First-principles data

crystal  space group  case  functional  remark  result
Co3CaGe2  P6/mmm, #191  -  r2SCAN meta-GGA  -  energy of formation -0.19 eV per atom
Au2Mg5  C2/c, #15  -  r2SCAN meta-GGA  -  interband ε2 (0.5 eV) 132; interband ε2 (0.75 eV) 92; interband ε2 (1 eV) 64; interband ε2 (1.25 eV) 43; interband ε2 (1.5 eV) 30; interband ε2 (2 eV) 14
zinc fluorogermanate  R-3, #148  holes  HSE06 + spin-orbit coupling  The holes are so heavy that they may hop rather than move in bands, which the calculation assumes  highest power factor over relaxation time (300 K) 35 ×10¹⁰ W/(m K² s); highest power factor over relaxation time (600 K) 35 ×10¹⁰ W/(m K² s); highest power factor over relaxation time (900 K) 31 ×10¹⁰ W/(m K² s)
lithium yttrium borohydride  P-42m, #111  -  r2SCAN and r2SCAN+rVV10  -  largest Pockels coefficient 2.06 pm/V; largest n3r 8.11 pm/V; largest n3r over the permittivity along the field 1.94 pm/V
C22H36CoN6O12  P-1  -  HSE06 hybrid DFT  -  calculated band gap 3.95 eV
OsTlBr6  C2/c, #15  -  r2SCAN+rVV10  -  bulk over shear modulus 2.63; longitudinal sound speed 1.90 km/s; transverse sound speed 0.95 km/s; mean sound speed 1.07 km/s; Debye temperature 102 K; minimum lattice thermal conductivity 0.22 W/(m K)
La2PdS3  C2/c  holes  r2SCAN + spin-orbit coupling  -  Seebeck coefficient at 900 K (doping 1e+18 per cm³) 692 μV/K; Seebeck coefficient at 900 K (doping 1e+19 per cm³) 499 μV/K; Seebeck coefficient at 900 K (doping 1e+20 per cm³) 301 μV/K; Seebeck coefficient at 900 K (doping 1e+21 per cm³) 106 μV/K
VTl3Cs3Br8  R-3m, #166  -  HSE06 hybrid DFT  -  sizes of the largest moments within atomic spheres (V) 2.64 μB
Ce2KS4  Pnma, #62  -  r2SCAN+rVV10  -  mean Bader charge (K) 0.82 e; mean Bader charge (Ce) 1.97 e; mean Bader charge (S) -1.19 e
ordered CuGa0.5Al0.5Se2  I-4, #82  (101) surface plane, Cu termination above Se, Cu, Se and Al, from the bulk band edges  HSE06 hybrid DFT  -  surface ionization energy 5.71 eV
CoZn2AsO6  C2/c, #15  -  r2SCAN+U  -  energy of formation -1.53 eV per atom
Nb2Zr2Ge3  C2/m, #12  (001) in-plane biaxial strain of +0.75%  r2SCAN+SOC  -  density of states within about 0.2 eV of the Fermi level 0.409 states/eV per atom
VRhMnSe4  P1, #1  -  r2SCAN meta-GGA  -  bulk over shear modulus 1.88; longitudinal sound speed 4.17 km/s; transverse sound speed 2.32 km/s; mean sound speed 2.59 km/s; Debye temperature 284 K; minimum lattice thermal conductivity 0.67 W/(m K)
CuBiCsCl6  C2, #5  -  r2SCAN+rVV10  -  electron density of states mass 5.0 m_e; effective density of conduction states at 300 K 2.8e+20 per cm³; distance to the next conduction band of its spin 2.94 eV; distance to the conduction bottom of the other spin 3.00 eV; hole mass 11 m_e; hole density of states mass 11 m_e
Ba3Tm2O5Cl2  I4/mmm  -  HSE06 hybrid DFT  4f levels left out  calculated band gap 5.24 eV
Ni2Mg5Y  Immm, #71  -  r2SCAN meta-GGA  -  permittivity at 633 nm (ε1) -8.5; permittivity at 633 nm (ε2) 18
L21 Co2FeAl(110)/cubic GaN(110)  -  -  r2SCAN+rVV10  -  shortest distance across 1.95 Å; interface dipole 0.26 eV
AgFe4Hf5  P4/mmm, #123  -  r2SCAN + spin-orbit coupling  -  magnetic anisotropy constant 0.69 MJ/m³; magnetic anisotropy energy 0.18 meV per magnetic atom
Cs2AgNpO6  I4/mmm  -  r2SCAN meta-GGA  -  calculated band gap 0.85 eV
RuHo3C4  Immm, #71  -  r2SCAN meta-GGA  -  shear modulus 94 GPa; Young's modulus 237 GPa
PdTlSe  C2/m, #12  -  r2SCAN+rVV10  -  states at Fermi level with spin-orbit coupling 0.15 per eV per atom
UAcSr2O6  P2_1/c, #14  -  r2SCAN+U  -  volume 16.9 Å³ per atom
Fe2MgBa3O9  P-3m1, #164  -  HSE06 hybrid DFT  -  sizes of the largest moments within atomic spheres (Fe) 2.89 μB
CoFe4Ge2  R-3m, #166  -  GGA-PBEsol  -  resistivity at 300 K (a) 16 μΩ cm; resistivity at 300 K (c) 42 μΩ cm